Calculations on Y2FeAl3 (P63/mmc) with r2SCAN yield a unit cell volume (12 atoms) of 233.2 Å³. With PBEsol, we obtain for Ca2LaInSe2S2 (P2/m) a cell volume V (Z = 1) of 207.5 Å³. Calculations on Cs2Pt (P63/mmc) with PBEsol (remark: doubtful) yield a unit cell volume (6 atoms) of 212.8 Å³. With PBE+D4, we obtain for RbF (Fm-3m) a cell volume V (8 atoms) of 185.7 Å³. With r2SCAN, we obtain for KCd4As3 (R-3m) a conventional cell volume (hexagonal axes) of 634.3 Å³, a number of atoms in the cell of 24 and a volume per atom of 26.43 Å³. Calculations on As6S2Te7 (C2/m) with r2SCAN+D3(BJ) yield a conventional cell volume (Z = 2) of 799.2 Å³ and a volume per atom of 26.64 Å³. Calculations on La2FeGa10 (I4/mmm) with r2SCAN yield a unit cell volume (Z = 2) of 501.0 Å³. With r2SCAN, we obtain for SrFeRuO6 (P-31m) a cell volume V (Z = 2) of 236.3 Å³. Calculations on Sc5ZrSb6 (C2/m) with PET-MAD-S 1.6 (machine-learned potential) yield a unit cell volume of 611.7 Å³, a number of atoms in the cell of 24 and a volume per atom of 25.49 Å³. With LDA, we obtain for CaCu5-type LaNi5 (P6/mmm) a conventional cell volume (6 atoms) of 79.76 Å³. With optPBE-vdW, we obtain for LiThNS (R-3m) a cell volume V (hexagonal axes, 24 atoms) of 434.6 Å³. With r2SCAN, we obtain for AgGaO2 (Pna21) a unit cell volume of 218.1 Å³, a number of formula units Z of 4 and a volume per atom of 13.63 Å³. With PBEsol, we obtain for Sc8Ru2ZnHg (I4/mmm) a unit cell volume (24 atoms) of 482.8 Å³ and a volume per atom of 20.12 Å³. Calculations on ScHg2SbO6 (Fm-3m) with PBE yield a volume of the unit cell (40 atoms) of 531.8 Å³. Calculations on ZrCuSi2 (P4/nmm) with PET-MAD-S 1.6 (machine-learned potential) yield a conventional cell volume (Z = 2) of 123.9 Å³ and a volume per atom of 15.49 Å³. With SevenNet-0 (machine-learned potential), we obtain for V3Ru2Fe2 (R-3m) a unit cell volume (hexagonal axes, Z = 3) of 263.4 Å³ and a volume per atom of 12.54 Å³. With PET-OMat-S (machine-learned potential), we obtain for CsCl-type AlPt a cell volume V of 29.52 Å³ and a number of atoms in the cell of 2. With LDA, we obtain for CdPtSn (F-43m) a unit cell volume (Z = 4) of 250.7 Å³. Calculations on ScInO3 (Ibca) with r2SCAN yield a conventional cell volume of 1002 Å³ and a number of atoms in the cell of 80. With PBEsol, we obtain for AsNiO3 (R-3c) (remark: not the ground state) a unit cell volume (hexagonal axes) of 319.0 Å³, a number of formula units Z of 6 and a volume per atom of 10.63 Å³. With r2SCAN, we obtain for ZrNbSi (P4/nmm) a unit-cell volume (6 atoms) of 109.0 Å³. Calculations on Sb2O3 (P21/c) with optB88-vdW (remark: doubtful: it relaxed to a cell whose proportions differ from the given one's by over 8%) yield a conventional cell volume of 342.4 Å³ and a number of formula units Z of 4. With PET-OMat-S (machine-learned potential), we obtain for PdNiSi2 (Pmn21) a unit cell volume (Z = 2) of 109.0 Å³. Calculations on ScAlN2 (P4/mmm) with PET-OMAD-S (machine-learned potential) yield a unit cell volume of 39.65 Å³, a number of formula units Z of 1 and a volume per atom of 9.913 Å³.